tetragonal ZnGa2Se4(100) on top of tetragonal AlInP2(001) [zincblende (100)]; r2SCAN+rVV10; interfacial work of separation 0.54 J/m^2; shortest interfacial contact distance 2.30 Å; interface dipole potential 1.31 eV
Pm-3m HfRu(110) on Fm-3m PbSe(100); r2SCAN+rVV10 (remark: this method failed a lab check: work of separation); interfacial work of separation 2.26 J/m^2
cubic CdS(100) on top of cubic CuBr(100), coincidence cell 2; r2SCAN+rVV10; interfacial work of separation 1.54 J/m^2; shortest interfacial contact distance 2.18 Å; interface dipole energy 0.15 eV
F-43m CdS(110) on C2/m AlWO4(20-1); r2SCAN+rVV10; interfacial work of separation 0.35 J/m^2; shortest interfacial contact distance 2.37 Å; interface dipole potential 0.31 eV
cubic ZnS(110) on top of monoclinic AlGa3N4(010) [wurtzite (11-20)], coincidence cell 2; r2SCAN+rVV10; interfacial work of separation 0.695 J/m^2; shortest interfacial contact distance 1.98 Å; interface dipole potential 0.865 eV
trigonal MgBr2(0001) on top of cubic GaAs(111)A, coincidence cell 2; r2SCAN+rVV10; interfacial work of separation 0.254 J/m^2; shortest interfacial contact distance 3.30 Å; interface dipole potential -0.491 eV
Pm-3m LaCd(100) on Pnma Sb2Se3(100); r2SCAN+rVV10 (remark: this method failed a lab check: work of separation); interfacial work of separation 3.06 J/m^2
rhombohedral RbPrSe2(10-14) on top of cubic ScNiBi(110); r2SCAN+rVV10; interfacial work of separation 0.70 J/m^2; shortest interfacial contact distance 2.71 Å; interface dipole potential -0.69 eV
hexagonal La10Si8O3(10-10) on top of monoclinic MoO2(10-1); r2SCAN+rVV10; interfacial work of separation 2.45 J/m^2; shortest interfacial contact distance 1.75 Å; Φ(La10Si8O3) − Φ(MoO2) -1.85 eV
Im-3m Mo(110) on F-43m AlSb(110); r2SCAN+rVV10 (remark: this method failed a lab check: work of separation); interfacial work of separation 2.47 J/m^2
columbite CaNb2O6(100) on top of zinc-blende BeTe(110); r2SCAN+rVV10; interfacial work of separation 0.35 J/m^2; shortest interfacial contact distance 3.15 Å; interface dipole potential -1.23 eV
P63/mmc Zr(0001) on Ibam SiS2(100); r2SCAN+rVV10 (remark: this method failed a lab check: work of separation); interfacial work of separation 2.34 J/m^2
bcc Na(100) on top of hexagonal LaCu2(10-11); r2SCAN+rVV10; interfacial work of separation 0.875 J/m^2; shortest interfacial contact distance 2.79 Å; Φ(Na) − Φ(LaCu2) -0.507 eV
orthorhombic PtGe2(010) on top of hexagonal ZrB2(10-11); r2SCAN+rVV10; interfacial work of separation 2.33 J/m^2; shortest interfacial contact distance 2.12 Å; Φ(PtGe2) − Φ(ZrB2) 0.43 eV
Pmmn Cu3Sn(001) on Fm-3m HoTe(100); r2SCAN+rVV10; interfacial work of separation 1.46 J/m^2; shortest interfacial contact distance 2.87 Å; Φ(Cu3Sn) − Φ(HoTe) 1.31 eV
Al(111) on HfSiO4(100); r2SCAN+rVV10 (remark: this method failed its lab check); interfacial work of separation 0.85 J/m^2; adhesion work (no more than twice the surface energy of the metal) 0.85 J/m^2; equilibrium wetting angle θ_eq 100 degrees
α2-Ti3Al(0001) on top of tetragonal MoSi2(110), coincidence cell 4; r2SCAN+rVV10; interfacial work of separation 4.26 J/m^2; shortest interfacial contact distance 2.47 Å; Φ(Ti3Al) − Φ(MoSi2) -0.0371 eV
α-BiTaO4(010) on top of cubic CoAl2O4(111); r2SCAN+rVV10; interfacial work of separation 1.42 J/m^2; shortest interfacial contact distance 1.80 Å; interface dipole potential -2.41 eV
Pnma Pt3Ge2(100) on Fm-3m Au(110), fit 2; r2SCAN+rVV10; interfacial work of separation 2.37 J/m^2; shortest interfacial contact distance 2.57 Å; Φ(Pt3Ge2) − Φ(Au) 0.0268 eV
Fddd Sc2Te3(001) on P4/nmm BiOBr(001); r2SCAN+rVV10; interfacial work of separation 0.24 J/m^2; shortest interfacial contact distance 3.43 Å
cubic CdTe(110) on top of cubic GaAs(110); r2SCAN+rVV10; interfacial work of separation 0.40 J/m^2; shortest interfacial contact distance 2.54 Å; interface dipole energy -0.17 eV
rock-salt NaI(100) on top of γ-AgI(110), coincidence cell 2; r2SCAN+rVV10; interfacial work of separation 0.213 J/m^2; shortest interfacial contact distance 2.88 Å; interface dipole potential -1.08 eV
CsCl-type PrCd(100) on top of trigonal CaZn2P2(10-11); r2SCAN+rVV10 (remark: this method failed a lab check: work of separation); interfacial work of separation 1.68 J/m^2
ferroelectric orthorhombic ZrO2(110) on top of orthorhombic BeSiN2(010); r2SCAN+rVV10; interfacial work of separation 2.28 J/m^2; shortest interfacial contact distance 1.63 Å; interface dipole potential -2.18 eV